Computed values

- orthorhombic AlReO$_4$ (Cmmm, no. 65): r2SCAN, for the best-conducting or the mean polarisation interband onset energy (interband ε₂ = 1, best-conducting or average polarisation) 0.35 eV